{"compound": "TaVGa", "space_group": "Imma, no. 74", "method": "PBEsol", "remark": "without LO-TO splitting", "highest optical phonon frequency at Γ [cm^-1]": 408}
{"compound": "LuHAt2", "space_group": "P63/mmc, no. 194", "method": "r2SCAN+D3(BJ)", "remark": "without LO-TO splitting", "highest optical phonon frequency at Γ [cm^-1]": 878}
{"compound": "Fe6SbSi", "space_group": "P4/mmm, no. 123", "method": "PET-OMat-S (machine-learned potential)", "remark": "without LO-TO splitting", "highest optical phonon frequency at Γ [cm^-1]": 321}
{"compound": "HfTi2O", "space_group": "Cmmm", "method": "PET-OMAD-S (machine-learned potential)", "remark": "without LO-TO splitting", "highest optical phonon frequency at Γ [cm^-1]": 534}
{"compound": "Ir3Ni2Cu", "space_group": "P3m1", "method": "PET-OMat-S (machine-learned potential)", "remark": "without LO-TO splitting", "highest optical phonon frequency at Γ [cm^-1]": 257}
{"compound": "ordered Sn0.5Si0.5O2", "space_group": "Cmmm, no. 65", "method": "r2SCAN", "remark": "without LO-TO splitting", "highest optical phonon frequency at Γ [cm^-1]": 859}
{"compound": "γ-molybdenum monocarbide", "space_group": "P-6m2, no. 187", "system": "biaxially strained by +1% in the (10-10) plane", "method": "HSE06", "remark": "without LO-TO splitting", "highest optical phonon frequency at Γ [cm^-1]": 613}
{"compound": "ordered CdS0.8Se0.2", "space_group": "R3m, no. 160", "system": "at 6 GPa", "method": "Stillinger-Weber (force field)", "remark": "without LO-TO splitting", "highest optical phonon frequency at Γ [cm^-1]": 407}
{"compound": "Cr4OF11", "space_group": "P2, no. 3", "method": "r2SCAN+U", "remark": "without LO-TO splitting", "highest optical phonon frequency at Γ [cm^-1]": 633}
{"compound": "Sn3InO", "space_group": "Pm-3m, no. 221", "system": "biaxially strained by -2% in the (001) plane", "method": "HSE06", "remark": "without LO-TO splitting", "highest optical phonon frequency at Γ [cm^-1]": 99}
{"compound": "In4N2PSb", "space_group": "P3m1, no. 156", "system": "biaxially strained by -3% in the (0001) plane", "method": "PBEsol", "remark": "without LO-TO splitting", "highest optical phonon frequency at Γ [cm^-1]": 488}
{"compound": "Ba4Ti3O10", "space_group": "Fmm2, no. 42", "method": "r2SCANh", "remark": "without LO-TO splitting", "highest optical phonon frequency at Γ [cm^-1]": 666}
{"compound": "Pb2CdI6", "space_group": "P-31m", "system": "-2.25% biaxial strain in the (0001) plane", "method": "PET-OMAD-S+D3(BJ) (machine-learned potential)", "remark": "without LO-TO splitting", "highest optical phonon frequency at Γ [cm^-1]": 131}
{"compound": "TaNi5", "space_group": "P4/mmm", "method": "SevenNet-l3i5 (machine-learned potential)", "remark": "without LO-TO splitting", "highest optical phonon frequency at Γ [cm^-1]": 238}
{"compound": "LiTiRhPb", "space_group": "F-43m", "system": "at 5 GPa", "method": "PBEsol", "remark": "without LO-TO splitting", "highest optical phonon frequency at Γ [cm^-1]": 405}
{"compound": "YCuZnP2", "space_group": "P3m1, no. 156", "method": "r2SCAN", "remark": "without LO-TO splitting", "highest optical phonon frequency at Γ [cm^-1]": 340}
{"compound": "InAl2Sb3", "space_group": "Pmn21, no. 31", "method": "r2SCAN", "remark": "without LO-TO splitting", "highest optical phonon frequency at Γ [cm^-1]": 327}
{"compound": "ordered In0.75Al0.25P", "space_group": "R3m, no. 160", "method": "GFN1-xTB (tight binding)", "remark": "without LO-TO splitting", "highest optical phonon frequency at Γ [cm^-1]": 371}
{"compound": "ZrGa2Al3", "space_group": "P-4m2", "method": "PBEsol", "remark": "without LO-TO splitting", "highest optical phonon frequency at Γ [cm^-1]": 323}
{"compound": "Cu2ZnGeS3Te", "space_group": "Cm, no. 8", "system": "under +3% shear between [001] and [010]", "method": "HSE06", "remark": "without LO-TO splitting", "highest optical phonon frequency at Γ [cm^-1]": 369}
{"compound": "TlAlSiO4", "space_group": "Pnma, no. 62", "method": "r2SCAN", "remark": "without LO-TO splitting", "highest optical phonon frequency at Γ [cm^-1]": 1148}
{"compound": "Au2Zn2In", "space_group": "I4/mmm, no. 139", "method": "PBEsol", "remark": "without LO-TO splitting", "highest optical phonon frequency at Γ [cm^-1]": 193}
{"compound": "V7S8", "space_group": "P-1", "method": "r2SCAN", "remark": "without LO-TO splitting", "highest optical phonon frequency at Γ [cm^-1]": 362}
{"compound": "NaLiBe2As2", "space_group": "P-3m1, no. 164", "method": "MACE-MPA-0 (machine-learned potential)", "remark": "without LO-TO splitting", "highest optical phonon frequency at Γ [cm^-1]": 543}